Calculated properties

formula	symmetry	system	functional	remark	defect formation enthalpy with the Fermi energy at midgap [eV]
BaSe2	C2/c	I on Se's site, in the growth that favours it most	r2SCAN+rVV10 with HSE06 band edges	-	1.05
Na3BP2	P21/c	Mg on Na's site, site 4e at 0.26 0.71 0.18, in the growth that favours it most	r2SCAN with HSE06 band edges	further charges may be stable	0.99
post-aragonite BaCO3	-	H in an interstitial position, in the growth limit that most favours this defect	r2SCAN with HSE06 band edges	-	1.96
rutile SnO2	-	Li in an interstitial position, in the growth limit that most favours this defect	r2SCAN with HSE06 band edges	-	-0.95
Sn2Lu2O7	No. 227	Lu-on-Sn antisite, in the growth limit that most favours this defect	r2SCAN with HSE06 band edges	further charges may be stable	1.16
MgBeO2	Pna21	Mg on Be's site, in the growth that favours it most	r2SCAN with HSE06 band edges	-	0.76
wurtzite AlN	P63mc	Ce on Al's site, in the growth that favours it most	r2SCAN with HSE06 band edges	-	3.03
AlGaAg2O4	No. 164	Si replacing Al, host decomposition products as atomic reservoirs	r2SCAN with HSE06 band edges	further charges may be stable	1.31
Sr3B2S6	No. 15	H in an interstitial position, in the growth limit that most favours this defect	r2SCAN with HSE06 band edges	-	1.24
Ba3CdTa2O9	P-3m1	Cd on Ba's site, site 1a at 0 0 0, in the growth that favours it most	r2SCAN with HSE06 band edges	-	0.99
ZnMgSe2	No. 115	Zn-site vacancy, in the growth limit that most favours this defect	r2SCAN+rVV10 with HSE06 band edges	-	1.62
Al2BiSb	I-42d	O on Bi's site, in the growth that favours it most	r2SCAN+rVV10 with HSE06 band edges	-	3.17
Cu4Na2S3	No. 12	Cl replacing S, Wyckoff position 4i (0.34, 0, 0.89), at the chemical potential limit that most favours the defect	r2SCAN with HSE06 band edges	further charges may be stable	1.58
Mg2SeO3F2	No. 62	interstitial F, in the growth limit that most favours this defect	r2SCAN with HSE06 band edges	-	1.07
MgHgSn2As4	I-4	O on As's site, in the growth that favours it most	r2SCAN+rVV10 with HSE06 band edges	-	2.69
1T-HfS2	P-3m1	interstitial S, in the growth that favours it most	r2SCAN+rVV10 with HSE06 band edges	-	1.64